r2SCAN+rVV10 predicts that GaTiSe$_3$ [Pnma, No. 62] has a Pugh's ratio B/G of 1.99, a longitudinal wave speed c$_L$ of 3.40 km/s, a shear-wave speed c$_s$ of 1.86 km/s, a mean sound velocity v$_m$ of 2.08 km/s, a Debye temperature of 214 K and a minimum lattice thermal conductivity κ$_{min}$ of 0.47 W/(m·K).
DFT (r2SCAN) predicts that ScPtIn$_5$ [P4/mmm, No. 123] has an E$_{form}$ of -0.5 eV atom⁻¹.
r2SCAN+rVV10 predicts that AgInAlSe$_4$ [I$\bar{4}$, No. 82] has a nearest-neighbour Al–Se distance of 2.40 Å, a nearest-neighbour Ag–Se distance of 2.59 Å and a nearest-neighbour In–Se distance of 2.60 Å.
DFT (r2SCAN) predicts that Ca$_3$ZnIn$_{12}$ [P4/mmm, No. 123] has a bulk modulus K of 42 GPa.